AlTi4N3 MAX phase by SevenNet-l3i5 (machine-learned potential) → unit cell volume 183.1 Å³, number of atoms in the cell 16
Y2O4 (C2/m) by r2SCANh → unit cell volume 153.5 Å³, number of formula units Z 2
Li-Bi compound Li3Bi (R3m) by r²SCAN → unit cell volume (hexagonal axes) 1188 Å³, number of formula units Z 15
cesium iridium sulfide CsIrS2 (P6_3/mmc) by vdW-DF-cx → unit cell volume 173.9 Å³, number of formula units Z 2
Sr-Ti-Pt-Ga compound SrTiPt2Ga (I-4m2) by PET-MAD-S 1.6 (machine-learned potential) → unit cell volume 202.0 Å³, number of atoms in the cell 10, volume per atom 20.20 Å³
Ta-Pt-Ag compound Ta2PtAg3 (R-3m) by GGA-PBEsol → unit cell volume (hexagonal axes, 18 atoms) 302.6 Å³, volume per atom 16.81 Å³
cobalt zinc oxide CoZn3O4 (Pm) by GGA-PBEsol → unit cell volume (8 atoms) 93.40 Å³
gallium vanadium oxide GaVO2 (R-3m) by r²SCAN → unit cell volume (hexagonal axes, 12 atoms) 134.8 Å³
HgLi2SiSe3Te (Cc) by MACE-MPA-0 (machine-learned potential) → unit cell volume 857.7 Å³, number of atoms in the cell 32, volume per atom 26.80 Å³
PbCsI2Br (Pnma) by r2SCAN+D3 → unit cell volume (Z = 4) 898.2 Å³
Nb2PtAu (P4/mmm) by r2SCAN-L → unit cell volume (Z = 1) 67.85 Å³
rubidium calcium chloride RbCaCl3 (P4/mbm) by GGA-PBEsol → unit cell volume (Z = 2) 292.3 Å³, volume per atom 29.23 Å³
potassium silver fluoride KAgF2 (R-3m) by r2SCAN+D4+SOC → unit cell volume (hexagonal axes, Z = 3) 247.3 Å³
beryllium aluminum selenide Be2Al2Se5 (C2) by r2SCAN+rVV10 → unit cell volume 756.7 Å³, number of atoms in the cell 36, volume per atom 21.02 Å³
SmRh2 (Fd-3m) by GGA-PBE → unit cell volume 440.9 Å³, number of atoms in the cell 24
magnesium oxide MgO (F-43m) by r2SCAN+D3(BJ) → unit cell volume (8 atoms) 94.42 Å³
ordered Hg0.25Cd0.75Te2 (R-3) by r2SCAN+rVV10 → unit cell volume (hexagonal axes, 36 atoms) 1114 Å³
hafnium zirconium nitride HfZrN2 (P-3m1) by MACE-MPA-0 (machine-learned potential) → unit cell volume 95.75 Å³, number of formula units Z 2, volume per atom 11.97 Å³
copper indium aluminum oxide Cu3In2AlO6 (C2/m) by PET-MAD-S 1.6 (machine-learned potential) → unit cell volume (Z = 2) 295.6 Å³
ruthenium palladium nickel germanide RuPdNi2Ge4 (Pm) by r²SCAN → unit cell volume 115.4 Å³, number of formula units Z 1, volume per atom 14.42 Å³
Ta-Pt compound Ta2Pt (I4/mcm) by rVV10 → unit cell volume 219.4 Å³, number of atoms in the cell 12
AlSr2SbS5 (Cmc2_1) by r²SCAN → unit cell volume 871.2 Å³, number of formula units Z 4
Mn2HgSb2 (I4/mmm) by r²SCAN → unit cell volume 354.7 Å³, number of atoms in the cell 10
Mg-Ti-Rh compound MgTiRh2 (Fm-3m) by r²SCAN → unit cell volume (Z = 4) 231.7 Å³, volume per atom 14.48 Å³
Mn8CN (Fm-3m) by MACE-MPA-0 (machine-learned potential) → unit cell volume 425.0 Å³, number of formula units Z 4
Cs3As5O9 (P31m) by SevenNet-l3i5 (machine-learned potential) → unit cell volume (17 atoms) 413.1 Å³
barium copper tin sulfide BaCu2SnS4 (P3_121) by HSE → unit cell volume (Z = 3) 562.3 Å³
Ruddlesden-Popper SnSr2O4 (I4/mmm) by HSE → unit cell volume 206.9 Å³, number of formula units Z 2
scandium hafnium oxide Sc2HfO5 (Cmcm) by r²SCAN → unit cell volume (Z = 4) 428.2 Å³, volume per atom 13.38 Å³
hafnium zirconium oxide Hf3ZrO8 (P-4m2) by RPBE → unit cell volume 140.0 Å³, number of formula units Z 1
Mg2SSe (P3m1) by PET-MAD-S 1.6 (machine-learned potential) → unit cell volume 391.9 Å³, number of formula units Z 4
Sc-Ru-Zn compound Sc2RuZn4 (P4/nmm) by GGA-PBEsol → unit cell volume 219.4 Å³, number of atoms in the cell 14